{"compound": "rhombohedral Ba2NF", "space_group": "R-3m, #166", "method": "r²SCAN", "highest phonon frequency [cm-1]": 436, "highest longitudinal phonon frequency at gamma [cm-1]": 436, "mean phonon frequency [cm-1]": 141, "Debye temperature of the mean phonon frequency [K]": 271, "widest phonon gap [cm-1]": 0, "zero point energy [meV/atom]": 26.2}
{"compound": "half-Heusler MgAuSn", "space_group": "F-43m", "method": "r²SCAN", "highest phonon frequency [cm-1]": 226, "mean phonon frequency [cm-1]": 136, "Debye temperature of the mean phonon frequency [K]": 261, "widest phonon gap [cm-1]": 66, "zero point energy [meV/atom]": 25.3, "isochoric specific heat at 298 K [J/(g K)]": 0.211}
{"compound": "tetragonal Sr3CaMn2O5S2", "space_group": "I-4m2, #119", "method": "r²SCAN", "highest phonon frequency [cm-1]": 720, "highest longitudinal phonon frequency at gamma [cm-1]": 652, "mean phonon frequency [cm-1]": 267, "Debye temperature of the mean phonon frequency [K]": 512, "widest phonon gap [cm-1]": 0, "zero point energy [meV/atom]": 49.6}
{"compound": "trigonal ZnScInF6", "space_group": "P312, #149", "method": "r²SCAN", "highest phonon frequency [cm-1]": 536, "highest longitudinal phonon frequency at gamma [cm-1]": 536, "mean phonon frequency [cm-1]": 232, "Debye temperature of the mean phonon frequency [K]": 445, "zero point energy [meV/atom]": 43.2}
{"compound": "hexagonal octalithium silicate", "space_group": "P6_3cm, #185", "method": "r²SCAN", "highest phonon frequency [cm-1]": 991, "highest longitudinal phonon frequency at gamma [cm-1]": 991, "mean phonon frequency [cm-1]": 460, "Debye temperature of the mean phonon frequency [K]": 883, "widest phonon gap [cm-1]": 110, "zero point energy [meV/atom]": 85.6}
{"compound": "orthorhombic Nb7B4C4", "space_group": "Immm, #71", "method": "r²SCAN", "highest phonon frequency [cm-1]": 743, "mean phonon frequency [cm-1]": 416, "Debye temperature of the mean phonon frequency [K]": 799, "widest phonon gap [cm-1]": 137, "zero point energy [meV/atom]": 77.5, "isochoric specific heat at 298 K [J/(g K)]": 0.356}
{"compound": "orthorhombic AgCu4F7", "space_group": "Imm2, #44", "method": "r²SCAN", "highest phonon frequency [cm-1]": 582, "highest longitudinal phonon frequency at gamma [cm-1]": 582, "mean phonon frequency [cm-1]": 225, "Debye temperature of the mean phonon frequency [K]": 431, "widest phonon gap [cm-1]": 19, "zero point energy [meV/atom]": 41.8}
{"compound": "hexagonal Zr5InPb3", "space_group": "P6_3/mcm, #193", "method": "r²SCAN", "highest phonon frequency [cm-1]": 230, "mean phonon frequency [cm-1]": 128, "Debye temperature of the mean phonon frequency [K]": 246, "widest phonon gap [cm-1]": 0, "zero point energy [meV/atom]": 23.9, "isochoric specific heat at 298 K [J/(g K)]": 0.182}
{"compound": "hexagonal Hf2TlC", "space_group": "P6_3/mmc, #194", "method": "r²SCAN", "highest phonon frequency [cm-1]": 617, "mean phonon frequency [cm-1]": 234, "Debye temperature of the mean phonon frequency [K]": 450, "widest phonon gap [cm-1]": 315, "zero point energy [meV/atom]": 43.6, "isochoric specific heat at 298 K [J/(g K)]": 0.150}
{"compound": "CaNbF6", "space_group": "C2/m", "method": "r²SCAN", "highest phonon frequency [cm-1]": 650, "highest longitudinal phonon frequency at gamma [cm-1]": 650, "mean phonon frequency [cm-1]": 240, "Debye temperature of the mean phonon frequency [K]": 461, "widest phonon gap [cm-1]": 13, "zero point energy [meV/atom]": 44.7}
{"compound": "hexagonal Ga2P3O9F3", "space_group": "P6_3/m, #176", "method": "r²SCAN", "highest phonon frequency [cm-1]": 1322, "highest longitudinal phonon frequency at gamma [cm-1]": 1322, "mean phonon frequency [cm-1]": 495, "Debye temperature of the mean phonon frequency [K]": 950, "widest phonon gap [cm-1]": 281, "zero point energy [meV/atom]": 92.1}
{"compound": "monoclinic copper(II) tetrafluoroborate", "space_group": "C2/m, #12", "method": "r²SCAN+rVV10", "highest phonon frequency [cm-1]": 1367, "highest longitudinal phonon frequency at gamma [cm-1]": 1367, "mean phonon frequency [cm-1]": 444, "Debye temperature of the mean phonon frequency [K]": 852, "widest phonon gap [cm-1]": 141, "zero point energy [meV/atom]": 82.6}